DFT results

Compound, Space group, Case, Functional, Remark, Result
Al(001)/Li-terminated LiAlO2(101), -, -, r²SCAN+rVV10, this method failed a lab check: a work of adhesion's change between two substrates, separation work 0.780 J/m^2; W_ad (capped at 2γ_metal) 0.778 J/m^2; contact angle 110 deg
Ti3Au2B4, P-3m1, -, r2SCAN, -, E_f -0.83 eV atom⁻¹
Cd2ZnS2Te, P3m1, -, r2SCAN, -, "minimum optical phonon frequency ω_min at the Γ point (imaginary modes negative) 31.61 cm^-1; average κ_L at 300 K 3.109 W/(m K); κ_L (⊥ c, 300 K) 3.061 W/(m K); lattice thermal conductivity parallel to c (300 K) 3.204 W/(m K); orientation-averaged phonon thermal conductivity at 300 K for isotopically pure material 3.159 W/(m K)"
ZnSn(BO3)2, R-3, -, r²SCAN+rVV10, -, modulus of elasticity in shear 80 GPa; Young's modulus (Y) 209 GPa
KAsP2O7, #14, -, "HSE06, on the structure from r²SCAN", -, high-frequency dielectric constant (HSE06) 2.39
LaPdPb2Si, I4mm, -, HSE06, -, minimum optical phonon frequency ω_min at the Γ point (imaginary modes negative) 57.14 cm^-1
K2ScSbTe3S, #6, uniaxial strain ε = -1.2% along [001], HSE06, -, calculated minimum direct band gap 2.015 eV
fresnoite-type Cs2V3O8, -, -, r2SCAN, the magnetic order is undecided, maximum local magnetic moment 0.62 μ_B; magnetic polarization J 0.05 T; ferromagnetic stabilization energy relative to the lowest competing magnetic order 0.0 meV per magnetic atom